DFT results

Formula	Space group	Functional	Electrons outside the atoms per formula unit
AuK2	I4/mcm	r2SCAN	0.08